DFT results

Task: estimate the r2SCAN meta-GGA result for tetragonal Ba3Ge2 (P4/mbm, No. 127).
Answer: atomisation energy per atom 3.36 eV per atom and volumetric mass density 5.00 g cm⁻³

Task: estimate the r²SCAN+rVV10 result for BaMgP (P4/nmm).
Answer: atomisation energy per atom 3.45 eV per atom and volumetric mass density 3.46 g cm⁻³

Q: What does r2SCAN meta-GGA give for CsCl-type CeHg (Pm-3m, No. 221)?
A: The atomisation energy per atom is 2.61 eV per atom and the volumetric mass density is 9.87 g cm⁻³.

Task: estimate the r2SCAN meta-GGA result for orthorhombic Ba4In3Al (Pmm2, No. 25).
Answer: atomisation energy per atom 2.82 eV per atom and volumetric mass density 4.70 g cm⁻³

Q: What does r2SCAN meta-GGA give for hexagonal Ba3Ca13 (P-6m2, No. 187)?
A: The atomisation energy per atom is 2.06 eV per atom and the volumetric mass density is 2.04 g cm⁻³.

Task: estimate the r²SCAN+rVV10 result for monoclinic Cs2Sc2NpTe6 (C2/m, No. 12).
Answer: atomisation energy per atom 4.11 eV per atom, volumetric mass density 5.24 g cm⁻³ and formation energy with SOC -1.380 eV per atom

Task: estimate the r²SCAN+rVV10 result for triclinic NaLi2NpBr8 (P-1, No. 2).
Answer: atomisation energy per atom 3.24 eV per atom and volumetric mass density 4.23 g cm⁻³

Q: What does r2SCAN meta-GGA give for monoclinic Ca3La2Pt2 (C2/m, No. 12)?
A: The atomisation energy per atom is 4.35 eV per atom, the volumetric mass density is 6.02 g cm⁻³ and the formation energy with SOC is -0.692 eV per atom.

Task: estimate the r²SCAN+rVV10 result for CeScBr5 (P21/m).
Answer: atomisation energy per atom 4.25 eV per atom and volumetric mass density 4.87 g cm⁻³

Q: What does r2SCAN meta-GGA give for monoclinic Na2ThNpN4 (P2/m, No. 10)?
A: The atomisation energy per atom is 5.09 eV per atom, the volumetric mass density is 7.60 g cm⁻³ and the formation energy with SOC is -1.170 eV per atom.

Q: What does r2SCAN meta-GGA give for Na4U3NpN8 (R-3m)?
A: The atomisation energy per atom is 5.20 eV per atom, the volumetric mass density is 7.98 g cm⁻³ and the formation energy with SOC is -1.274 eV per atom.

Q: What does r2SCAN meta-GGA give for CeAmS3 (Pnma)?
A: The atomisation energy per atom is 5.24 eV per atom and the volumetric mass density is 6.82 g cm⁻³.

Q: What does r²SCAN+rVV10 give for Ba6IrPd (C2/m)?
A: The atomisation energy per atom is 3.43 eV per atom, the volumetric mass density is 4.83 g cm⁻³ and the formation energy with SOC is -0.240 eV per atom.

Q: What does r2SCAN meta-GGA give for monoclinic Na2MnNpSe4 (P2/m, No. 10)?
A: The atomisation energy per atom is 3.90 eV per atom, the volumetric mass density is 5.56 g cm⁻³ and the formation energy with SOC is -1.408 eV per atom.

Q: What does r2SCAN meta-GGA give for BaSr6Ca (Pm-3)?
A: The atomisation energy per atom is 1.81 eV per atom and the volumetric mass density is 2.60 g cm⁻³.

Task: estimate the r2SCAN meta-GGA result for tetragonal Sr3Zn (P4/mmm, No. 123).
Answer: atomisation energy per atom 1.80 eV per atom and volumetric mass density 3.25 g cm⁻³

Q: What does r2SCAN meta-GGA give for SrNp2N4 (Cmcm)?
A: The atomisation energy per atom is 5.63 eV per atom, the volumetric mass density is 9.52 g cm⁻³ and the formation energy with SOC is -1.416 eV per atom.

Task: estimate the r2SCAN meta-GGA result for hexagonal Zr2CoAs2 (P6_3/mmc, No. 194).
Answer: atomisation energy per atom 5.39 eV per atom and volumetric mass density 7.45 g cm⁻³

Task: estimate the r2SCAN meta-GGA result for orthorhombic Al6Ge (Amm2, No. 38).
Answer: atomisation energy per atom 3.61 eV per atom and electronic density of states at the Fermi level N(E_F) 0.342 per eV per atom

Q: What does r²SCAN+rVV10 give for orthorhombic Cs11RbO3 (Pmn2_1, No. 31)?
A: The atomisation energy per atom is 1.94 eV per atom and the volumetric mass density is 2.55 g cm⁻³.